Computed values

DFT (r2SCAN) run on Dy2NiCu2Ge5 [P4mm] finished: unit cell volume = 172.7 Å³, number of formula units Z = 1
DFT-LDA run on Na2PtS2 [Immm] finished: unit cell volume = 188.5 Å³, number of formula units Z = 2
GAM run on ordered Mg0.5Hg0.5S0.75Se0.25 [Cmm2] finished: cell volume V (16 atoms) = 423.2 Å³, volume per atom = 26.45 Å³
r2SCAN+rVV10 run on Tl4Sn3Se5 [P-3m1] finished: unit cell volume = 348.6 Å³, number of atoms in the cell = 12